Calculations on Rh₃Ta₂Zn in P-3m1, trigonal with r2SCAN yield a 400–700 nm absorption cross section per volume of a sphere in water in the small-particle limit of 11 μm²/μm³ and a 700–1350 nm absorption cross section per volume of a sphere in water in the small-particle limit of 5.0 μm²/μm³.

With SCAN+rVV10, we obtain for substitutional Zr on the vanadium site in C₂TaV₂ in R-3m, rhombohedral (1/14 substitution) a mean density of states in a window of roughly ±0.4 eV centred on EF of 0.479 states/eV per atom.